{"formula": "Co3(AsO4)2", "sg": "P2_1/c", "xc": "r²SCAN+U", "theoretical least direct gap [eV]": 2.70}
{"formula": "Cs2RbUCl6", "sg": "Pmmn", "xc": "r²SCAN+U shifted to the HSE06 gap", "theoretical onset above band gap [eV]": 0.35, "onset of direct absorption at 10 per μm [eV]": 3.23, "direct absorption at 589 nm [per μm]": 0.00, "efficiency of an ideal solar cell 0.5 μm thick by direct absorption [%]": 3.7}
{"formula": "Zr2TiAl3", "sg": "P6_3/mmc", "xc": "r2SCAN", "largest atomic moment [μB]": 0.55, "magnetisation [T]": 0.09, "size of the spin polarisation at Fermi level [%]": 31, "lead of parallel spins over the best other order [meV per magnetic atom]": 8}
{"formula": "BiSbTe3", "sg": "P2/m", "case": "neutral vacancy on the Sb sublattice (V_Sb), μ_Sb at the Sb-rich limit", "xc": "r²SCAN+rVV10", "unrelaxed formation energy [eV]": 1.70}
{"formula": "alumohydrocalcite (CaAl2(CO3)2(OH)4·4H2O)", "xc": "r²SCAN+rVV10", "electrons per atom (filled shells, Al 3p)": 0.7, "band centre from the valence band top (filled shells, Al 3p) [eV]": -5.00, "electrons per atom (filled shells, H 1s)": 0.4, "band centre from the valence band top (filled shells, H 1s) [eV]": -6.55, "electrons per atom (filled shells, C 2p)": 1.4, "band centre from the valence band top (filled shells, C 2p) [eV]": -5.78}
{"formula": "AlF3 (0001) [R-3c] grown on Nb2O5 (100) [C2/c]", "xc": "r²SCAN+rVV10", "shortest distance across [Å]": 1.85}
{"formula": "La2ThTaO6Cl3", "sg": "Pm", "xc": "r2SCAN", "nearest neighbours (Ta–O) [Å]": 1.98, "nearest neighbours (Th–O) [Å]": 2.29, "nearest neighbours (La–O) [Å]": 2.41, "nearest neighbours (La–Cl) [Å]": 2.96, "nearest neighbours (Th–Cl) [Å]": 3.04}
{"formula": "SrPdAuAl2", "sg": "P4/nmm", "xc": "r2SCAN", "unscreened plasma energy of free electrons [eV]": 4.83, "least unscreened plasma energy over polarisations [eV]": 3.76, "lowest plasmon [eV]": 12.71, "plasmonic quality −ε1/ε2 at 633 nm": 0.54, "sunlight absorbed by an opaque piece [%]": 31, "daylight through a 10 nm film [%]": 30}
{"formula": "Na2ZnSn2S6", "sg": "Fdd2", "xc": "SCAN", "theoretical band gap [eV]": 2.16, "lab value": "band gap 2.71 eV (orthorhombic)"}
{"formula": "Ag2In2Te3Se", "sg": "C2", "xc": "r²SCAN with spin–orbit coupling", "remark": "The undoped crystal's own electrons and holes change the coefficient by 10 μV/K or more up to 10¹⁸ per cm³ at 600 K and up to 10¹⁹ at 900 K, and the second set's often at heavier doping and lower temperature too. Those values, of which some even have their sign reversed, hang on the gap, and on giving electrons and holes the same relaxation time. r2SCAN usually makes a gap too narrow. HSE06 gives these bands a gap of 0.79 eV", "undoped conductivity over relaxation time (best conducting, 300 K) [×10¹⁸ per Ω m s]": 0.00054, "undoped conductivity over relaxation time (best conducting, 600 K) [×10¹⁸ per Ω m s]": 0.068, "undoped conductivity over relaxation time (best conducting, 900 K) [×10¹⁸ per Ω m s]": 0.42, "undoped conductivity over relaxation time (second, 300 K) [×10¹⁸ per Ω m s]": 0.00044, "undoped conductivity over relaxation time (second, 600 K) [×10¹⁸ per Ω m s]": 0.058, "undoped conductivity over relaxation time (second, 900 K) [×10¹⁸ per Ω m s]": 0.36}
{"formula": "Sc2O2BrI", "sg": "P4mm", "xc": "rev-vdW-DF2", "volume [Å³ per atom]": 19.5}
{"formula": "NaLi3Si6", "sg": "Pnma", "case": "mobile electrons", "xc": "HSE06 with spin–orbit coupling", "Seebeck coefficient at 600 K (doping 1e+18 per cm³) [μV/K]": -201, "Seebeck coefficient at 600 K (doping 1e+19 per cm³) [μV/K]": -447, "Seebeck coefficient at 600 K (doping 1e+20 per cm³) [μV/K]": -266, "Seebeck coefficient at 600 K (doping 1e+21 per cm³) [μV/K]": -85}
{"formula": "Pd2B (010) [Pnnm] grown on YScO3 (001) [Pnma]", "xc": "r²SCAN+rVV10", "shortest distance across [Å]": 2.14, "interface dipole [eV]": 0.57}
{"formula": "Au2AgGa", "sg": "P2_1/c", "xc": "r2SCAN", "formation energy [eV per atom]": -0.09}
{"formula": "Ti2Mo2C3", "sg": "C2/m", "case": "biaxially strained by +2.25% in the (001) plane", "xc": "LDA", "density of states within about 0.2 eV of the Fermi level [states/eV per atom]": 0.423}
{"formula": "Sr2Pt2Ga", "sg": "C2/c", "xc": "r2SCAN", "theoretical band gap with spin-orbit coupling [eV]": 0.00}
{"formula": "W3Pb", "sg": "Pm-3n", "case": "biaxially strained by +1.5% in the (111) plane", "xc": "mBEEF", "volume [Å³ per atom]": 17.0}
{"formula": "BaPd(PO4)2", "sg": "R-3", "xc": "r2SCAN", "distance to the next valence band [eV]": 0.08}
{"formula": "KCdAu3(CN)6", "sg": "P312", "xc": "r2SCAN", "rms displacement at 298 K (K, c) [Å]": 0.188, "rms displacement at 298 K (K, perpendicular to c) [Å]": 0.189, "rms displacement at 298 K (Cd, c) [Å]": 0.108, "rms displacement at 298 K (Cd, perpendicular to c) [Å]": 0.165, "rms displacement at 298 K (Au, c) [Å]": 0.136, "rms displacement at 298 K (Au, perpendicular to c) [Å]": 0.194}
{"formula": "CaY2Al", "sg": "P4/mmm", "xc": "r2SCAN", "interband ε2 (0.5 eV)": 37, "interband ε2 (0.75 eV)": 40, "interband ε2 (1 eV)": 26, "interband ε2 (1.25 eV)": 24, "interband ε2 (1.5 eV)": 24, "interband ε2 (2 eV)": 15}
{"formula": "cubic VO", "xc": "revPBE+D3", "theoretical band gap [eV]": 0.57}
{"formula": "alpha-GeSe", "sg": "Pnma", "case": "+1% uniaxial strain along [010], other dimensions held", "xc": "LDA", "lowest optical phonon at the zone centre (negative if imaginary) [cm⁻¹]": 30.45}
{"formula": "NaAuGe", "sg": "Imm2", "xc": "r2SCAN", "resistivity times mean free path along worst axis [×10⁻¹⁶ Ω m²]": 36.8}
{"formula": "Li3ClI2", "sg": "Imm2", "case": "under biaxial strain of +1.5% in the (001) plane, other dimensions fixed", "xc": "HSE06+BSE", "refractive index at 589 nm with excitons": 1.974}
{"formula": "CoPt3", "sg": "Cmmm", "xc": "r²SCAN with spin–orbit coupling", "magnetic anisotropy constant [MJ/m³]": 1.56, "magnetic anisotropy energy [meV per magnetic atom]": 0.57, "magnetic anisotropy field [T]": 6.4, "magnetic hardness parameter": 2.29, "bound on the energy product [kJ/m³]": 74, "spin magnetisation [T]": 0.61, "lab value": "CoPt3 (Pm-3m): saturation magnetisation 0.377 T; CoPt3 (phase not stated): magnetic anisotropy constant 0.38 MJ/m³ (uniaxial perpendicular Ku, polycrystalline MBE film grown on silica at 300 C)"}
{"formula": "CrB-type SrGe", "xc": "r2SCAN", "interband ε2 (0.5 eV)": 9.4, "interband ε2 (0.75 eV)": 15, "interband ε2 (1 eV)": 6.9, "interband ε2 (1.25 eV)": 4.0, "interband ε2 (1.5 eV)": 4.6, "interband ε2 (2 eV)": 8.0}
{"formula": "double perovskite Ca2ScSbO6", "case": "antisite Sc on the Sb sublattice (Sc_Sb), optimal growth conditions for forming the defect", "xc": "r²SCAN with HSE06 band edges", "remark": "further charges may be stable", "formation energy with Fermi level in mid gap [eV]": 0.23}
{"formula": "BaPbO3", "sg": "Imma", "case": "neutral Xe interstitial, 30-atom cell", "xc": "B1WC", "theoretical gap between filled and empty levels [eV]": 0.616}
{"formula": "Sc4SeS2", "sg": "Cmcm", "xc": "r²SCAN+rVV10", "shear modulus [GPa]": 38, "Young's modulus [GPa]": 101}
{"formula": "AgGaAl5", "sg": "P4/mmm", "xc": "r2SCAN", "volume [Å³ per atom]": 17.5}
{"formula": "Y5SiBi4", "sg": "I4/m", "xc": "r²SCAN+rVV10", "elastic constant (C16) [GPa]": 20.4}
{"formula": "C9H16Cl2NO8Pr", "sg": "P-1", "xc": "r²SCAN+rVV10", "electrons per atom (filled shells, N 2p)": 3.1, "band centre from the valence band top (filled shells, N 2p) [eV]": -6.43, "electrons per atom (filled shells, H 1s)": 0.5, "band centre from the valence band top (filled shells, H 1s) [eV]": -5.80, "electrons per atom (filled shells, Pr 5d)": 1.1, "band centre from the valence band top (filled shells, Pr 5d) [eV]": -3.69}